Simulation summary

## trigonal AlHgSCl in P3m1, no. 156
HSE06+D3 results
volume of the conventional unit cell: 110.1 Å³
number of atoms in the cell: 4
volume per atom: 27.53 Å³

## hexagonal BeThB in P-6m2, no. 187
r²SCAN results
volume of the conventional unit cell: 46.74 Å³
number of atoms in the cell: 3